First-principles data

Within r2SCAN, Ca2RhPd (P4/mmm) is found to have a nearest neighbours (Ca–Pd) of 2.98 Å and a nearest neighbours (Ca–Rh) of 2.98 Å. NbV2C (Cmcm) was studied in PBEsol+DMFT at 600 K with a fixed double counting, paramagnetic, where its paramagnet's gap by DMFT equals 0.0 eV, its mass enhancement by DMFT equals 1.19, its electronic heat capacity coefficient γ by DMFT, per formula unit equals 5.6 mJ/(mol K²), its largest instantaneous local moment along one axis by DMFT equals 1.79 μB and its paramagnet's largest lasting local moment along one axis by DMFT equals 0.12 μB. Within r2SCAN, TiNbSbO6 (P-1) is found to have a mean electron mass of 3.30 m_e. NiTeS2 (R-3m) was studied in r2SCAN, where its absorption of a small sphere in water (400 to 700 nm) equals 24 μm²/μm³ and its absorption of a small sphere in water (700 to 1350 nm) equals 5.9 μm²/μm³. The (010) surface of CdSb2 (Pna21) (Cd-terminated, with Sb and Sb beneath) was studied in r2SCAN+rVV10, where its outer atoms move out from slab middle (Cd) equals -1.02 Å. Within r2SCAN+rVV10, Cs2ReBr5Cl (I4mm) is found to have a largest spin moment within a sphere of 1.83 μB. LaAuSb2 (P4/nmm) was studied in r2SCAN+rVV10, where its energy of formation equals -0.87 eV/atom. Within r2SCAN+rVV10, face-centered cubic Al (100)/trigonal Pd3P2S8 (0001) (remark: this method failed a lab check: work of separation) is found to have a work of separation of 0.0351 J/m².